Computed values

Compound & Space group & Method & Remark & Result \\
\hline
monoclinic magnesium niobium oxide (Mg₅NbO₆) & C2/m, monoclinic & DFT (PBEsol) & - & unit cell volume 234.8 Å³; number of atoms in the cell 24 \\
cubic NiAl (nickel monoaluminide) & P2₁3, cubic & DFT (r2SCAN) & - & unit cell volume 95.92 Å³; number of atoms in the cell 8; volume per atom 11.99 Å³ \\
triclinic TaAsP & P-1, triclinic & r2SCAN+D3(BJ)-ATM & - & unit cell volume (6 atoms) 101.4 Å³; volume per atom 16.90 Å³ \\
monoclinic GeSiP₂ & Cm, monoclinic & PET-OMat-S (machine-learned potential) & - & volume of the conventional unit cell (8 atoms) 136.6 Å³ \\
rhombohedral KBiS₂ (potassium bismuth disulfide) & R-3m, rhombohedral & revPBE & - & conventional cell volume (hexagonal axes) 347.4 Å³; number of atoms in the cell 12 \\
hexagonal Mg-Zn compound MgZn₃ & P6₃/mmc, hexagonal & PET-OMAD-S (machine-learned potential) & - & unit-cell volume 122.7 Å³; number of atoms in the cell 8; volume per atom 15.34 Å³ \\
tetragonal copper iron tin sulfide (Cu₆Fe₂SnS₈) & P-4m2, tetragonal & DFT (PBEsol) & not the ground state & volume of the conventional unit cell (17 atoms) 291.3 Å³; volume per atom 17.13 Å³ \\
orthorhombic nickel platinum silicide (NiPtSi₄) & P2₁2₁2, orthorhombic & TM & - & volume of the unit cell (12 atoms) 173.4 Å³ \\
monoclinic cesium sodium indium chloride (Cs₂NaInCl₄) & P2/m, monoclinic & DFT (r2SCAN) & - & volume of the unit cell 276.2 Å³; number of atoms in the cell 8 \\
cubic TcO₃ (technetium(VI) oxide) & Pm-3m, cubic & DFT (r2SCAN) & - & unit cell volume (Z = 1) 51.96 Å³; volume per atom 12.99 Å³ \\
monoclinic Zn₄Be₆Ge₃Si₇N₂₀ & P2₁, monoclinic & hybrid DFT (HSE06) & - & cell volume (80 atoms) 748.8 Å³ \\
rock-salt sodium bromide & - & DFT (PBE) & - & cell volume 218.4 Å³; number of atoms in the cell 8 \\